Simulation summary

CoSr3O5 (P-3, #147)
functional: r²SCAN+U
total spin moment per formula unit: 0.00 μB

CeCo2Ni2Si (Amm2)
functional: DFT-r2SCAN
net magnetisation per formula unit: 2.12 μB

H5O2F (C2/m, #12)
functional: r²SCAN+rVV10
total magnetic moment: 0.00 μB per formula unit

ThCoF6 (R-3, #148)
functional: r²SCAN+U
remark: the magnetic order is undecided
net magnetisation per formula unit: 3.00 μB

Rh2Os2Li (R-3m, #166)
functional: DFT-r2SCAN
magnetic moment: 0.00 μB per formula unit

NbKO2 (P63/mmc, #194)
functional: rev-vdW-DF2
net moment: 0.00 μB/formula unit

MnCo (Pm-3m, #221)
functional: DFT-PBE
net magnetic moment: 4.02 μB/formula unit

Zr2N (P42/mnm, #136)
functional: DFT-PBEsol
net moment: 0.00 μB/formula unit

Ag2CuSbSe4 (I-42m)
functional: r²SCAN+rVV10
total spin moment: 0.00 μB/formula unit

ScF3 (P6/mmm, #191)
functional: DFT-r2SCAN
net magnetic moment: 0.00 μB/formula unit

PtBa2O2 (R-3m, #166)
functional: DFT-HSE06
magnetic moment: 0.00 μB per formula unit

SnCdRb2Te4 (I-42m, #121)
functional: DFT-r2SCAN
magnetic moment: 0.00 μB/formula unit

IrZrGe (P-62m, #189)
functional: DFT-r2SCAN
total magnetic moment: 0.00 μB per formula unit

Li3VTe4 (Pm-3m)
functional: DFT-PBEsol
remark: another spin order may be lower
net magnetic moment: 4.19 μB/formula unit

CuTiS2 (Fdd2)
functional: r²SCAN+rVV10
magnetic moment: 0.00 μB per formula unit

Sn3Sc10Te3 (P-62m, #189)
functional: DFT-r2SCAN
total magnetic moment: 3.39 μB/formula unit

ReMo3S4Se4 (P3m1, #156)
functional: DFT-r2SCAN
remark: another spin order may be lower
total spin moment: 0.68 μB per formula unit

SnCsBr3 (C2/m, #12)
functional: r²SCAN+rVV10
net magnetic moment: 0.00 μB per formula unit

ZnCoFe2V2O10 (Pmn21)
functional: DFT-r2SCAN
total magnetic moment: 0.00 μB per formula unit

Th5C2As4 (I4/m)
functional: DFT-r2SCAN
magnetic moment per formula unit: 0.00 μB

Mn2Co3Si (Cmmm)
functional: DFT-r2SCAN
magnetic moment: 9.13 μB per formula unit

FeCo2Sn (P4/mmm)
functional: DFT-r2SCAN
remark: another spin order may be lower
total magnetic moment: 5.91 μB per formula unit

NiFeO5As (C2/c, #15)
functional: r²SCAN+U
magnetic moment per formula unit: 0.00 μB

LaAuO (P4/nmm)
functional: DFT-r2SCAN
net magnetic moment: 0.00 μB per formula unit